First-principles data

Q: What does HSE06 give for W$_{3}$TeO$_{12}$(100) (P1, triclinic) (2 O termination above O and WTe, from the bulk band edges)?
A: The surface electron affinity is 7.11 eV.

Q: What does r2SCAN+rVV10 give for BaAg$_{2}$SiTeS$_{3}$ (P1, triclinic)?
A: The elastic constant (C11) is 65.7 GPa, the elastic constant (C12) is 32.6 GPa, the elastic constant (C13) is 36.0 GPa, the elastic constant (C22) is 49.3 GPa, the elastic constant (C23) is 21.7 GPa and the elastic constant (C33) is 73.0 GPa.

Q: What does HSE06 give for NiPt (R$\bar{3}$m, rhombohedral) (+2.25% (10$\bar{1}$0) biaxial strain)?
A: The volume is 14.0 Å³/atom.

Task: estimate the r2SCAN result for InP$_{3}$ (R$\bar{3}$m, rhombohedral).
Answer: plasma energy 1.7 eV, root mean square Fermi speed 0.47 ×10⁶ m/s, states of both spins at Fermi level 0.10 per eV per atom, electron phonon coupling lambda 0.17, transport electron phonon coupling 0.24 and phonon energy below which half of the transport coupling lies 19 meV

Task: estimate the PBEsol result for Au$_{2}$AgZn (P4/mmm, tetragonal) (under an applied pressure of 3 GPa).
Answer: lowest optical phonon at the zone centre (negative if imaginary) 69.78 cm⁻¹

Q: What does LDA give for RbCu$_{3}$SSe (P3m1, trigonal)?
A: The formation energy is -0.44 eV/atom.

Q: What does PBEsol give for Zn2GaSn (Pmma)?
A: The lowest optical phonon at the zone centre (negative if imaginary) is -35.59 cm⁻¹.

Q: What does Boltzmann equation in r2SCAN, with Ca's mass set to 137.3 give for CaTi(BO$_{3}$)$_{2}$ (R$\bar{3}$, rhombohedral) (temperature: 300, mass of: Ca, mass: 137.3)?
A: The share of the lattice thermal conductivity that is tunnelling between modes at 300 K by the Boltzmann equation in r2SCAN, with one element's mass changed is 4.30 %, the share of the heat-carrying phonons' scattering that is by four-phonon collisions at 300 K by the Boltzmann equation in r2SCAN, with one element's mass changed is 6.6 %, the free path beyond which half of the heat is carried at 300 K by the Boltzmann equation in r2SCAN, with one element's mass changed is 41.4 nm, the lattice thermal conductivity along a at 300 K by the Boltzmann equation in r2SCAN, with one element's mass changed is 7.93 W/(m K), the lattice thermal conductivity along b at 300 K by the Boltzmann equation in r2SCAN, with one element's mass changed is 7.93 W/(m K) and the lattice thermal conductivity along c at 300 K by the Boltzmann equation in r2SCAN, with one element's mass changed is 5.24 W/(m K).

Task: estimate the r2SCAN+U+rVV10 result for NaMn$_{5}$Cl$_{12}$ (C2/m, monoclinic).
Answer: electrons per atom (filled shells, Mn 3d) 5.2, band centre from the valence band top (filled shells, Mn 3d) -3.16 eV, electrons per atom (filled shells, Cl 3p) 5.6 and band centre from the valence band top (filled shells, Cl 3p) -2.62 eV

Q: What does r2SCAN give for CaIrGa$_{5}$ (P4/mmm, tetragonal)?
A: The volume is 18.3 Å³/atom.

Task: estimate the r2SCAN+rVV10 result for Ba2ZnS3 (Pnma).
Answer: bulk over shear modulus 1.71, longitudinal sound speed 4.35 km/s, transverse sound speed 2.49 km/s, mean sound speed 2.77 km/s, Debye temperature 277 K and minimum lattice thermal conductivity 0.59 W/(m K)

Task: estimate the r2SCAN result for MnB$_{2}$ (R$\bar{3}$m, rhombohedral).
Answer: formation energy -0.26 eV/atom
Experiment gives MnB2 (hexagonal, P6/mmm) a formation enthalpy of -94.1 kJ/mol, or -0.325 eV/atom (298.15 K).

Task: estimate the r2SCAN result for Fe2MnGa (Immm).
Answer: volume 12.8 Å³/atom

Task: estimate the r2SCAN+rVV10 result for amorphous Sn65In20W15 oxide (remark: a learned potential made the glass).
Answer: density 6.58 g/cm³

Task: estimate the r2SCAN result for K$_{2}$SmMoO$_{4}$(PO$_{4}$) (Ibca, orthorhombic).
Answer: field gradient Vzz (K) -2.81 ×10²¹ V/m², field gradient's asymmetry (K) 0.38, quadrupole coupling size (K) 4.10 MHz, highest NQR line (K) 2.10 MHz, field gradient Vzz (Mo) 3.40 ×10²¹ V/m² and field gradient's asymmetry (Mo) 0.63

Q: What does r2SCAN give for Hf2CuN (Cmcm) (remark: metallic, and in good metals electrons carry most of the heat)?
A: The bulk over shear modulus is 2.09, the longitudinal sound speed is 4.85 km/s, the transverse sound speed is 2.62 km/s, the mean sound speed is 2.93 km/s, the Debye temperature is 358 K and the minimum lattice thermal conductivity is 0.95 W/(m K).

Q: What does r2SCAN give for Ti$_{5}$CS$_{4}$(01$\bar{1}$2) (R$\bar{3}$m, rhombohedral)?
A: The surface energy is 1.60 J/m2.

Q: What does r2SCAN give for V$_{6}$IrAs (Pm$\bar{3}$, cubic)?
A: The formation energy is -0.49 eV/atom.

Q: What does r2SCAN give for BaGa2GeS6 (P1)?
A: The nearest neighbours (Ge–S) is 2.21 Å, the nearest neighbours (Ga–S) is 2.25 Å and the nearest neighbours (Ba–S) is 3.43 Å.

Task: estimate the r2SCAN+SOC result for Ba$_{2}$Te$_{3}$O$_{10}$ (C2/m, monoclinic).
Answer: r2SCAN gap with the coupling 0.68 eV

Q: What does a thermal average over PBEsol's bands (fitted to HSE06's) give for CaSnO$_{3}$ (R$\bar{3}$, rhombohedral)?
A: The holes' conductivity mass on HSE06's bands is 3.545 mₑ.

Q: What does r2SCAN give for RhZnAl$_{2}$ (I$\bar{4}$m2, tetragonal)?
A: The field gradient Vzz (Rh) is -1.57 ×10²¹ V/m², the field gradient's asymmetry (Rh) is 0.00, the field gradient Vzz (Zn) is -1.29 ×10²¹ V/m², the field gradient's asymmetry (Zn) is 0.00, the quadrupole coupling size (Zn) is 3.79 MHz and the highest NQR line (Zn) is 1.14 MHz.

Q: What does PBEsol give for RhPtAl$_{2}$ (Fm$\bar{3}$m, cubic)?
A: The volume is 13.7 Å³/atom.

Q: What does r2SCAN give for Ta$_{9}$Zn$_{2}$ (P$\bar{1}$, triclinic)?
A: The magnetic moment is 0.00 μB/atom.

Q: What does r2SCAN with HSE06 band edges give for an interstitial Cu atom in Sb$_{2}$(SO$_{4}$)$_{3}$ (P2$_{1}$/c, monoclinic) (under the most favorable growth conditions for the defect)?
A: The formation energy with Fermi level in mid gap is 1.48 eV.

Task: estimate the r2SCAN+rVV10 result for Ba8AgAu3 (R-3m).
Answer: log moment slope with log volume -1.87 and hydrostatic bulk modulus 12.0 GPa

Task: estimate the r2SCAN+D3(BJ) result for SiCN$_{2}$ (Pmn2$_{1}$, orthorhombic).
Answer: mean electronic relative permittivity 5.123 and long-wavelength refractive index (mean over directions) 2.263

Q: What does r2SCAN give for HfPt$_{5}$Ge (P4/mmm, tetragonal)?
A: The mean interband ε2 from 800 to 2500 nm is 15.

Task: estimate the r2SCAN+U+rVV10 result for K$_{2}$NaMnBr$_{5}$ (Cmc2$_{1}$, orthorhombic).
Answer: nearest neighbours (Mn–Br) 2.52 Å, nearest neighbours (Na–Br) 2.88 Å and nearest neighbours (K–Br) 3.14 Å

Q: What does r2SCAN give for K$_{2}$Cu$_{4}$Am$_{4}$S$_{9}$ (C2/m, monoclinic)?
A: The magnetisation is 0.67 T and the spin polarisation at Fermi level is 100 %.

Q: What does r2SCAN+D3(BJ)-ATM give for SrCaO2 (I41/amd) (+3% uniaxial strain along [110])?
A: The static dielectric constant is 23.1.

Q: What does r2SCAN+U give for MnGeF$_{6}$ (Fm$\bar{3}$m, cubic)?
A: The distance to the next valence band of its spin is 0.37 eV.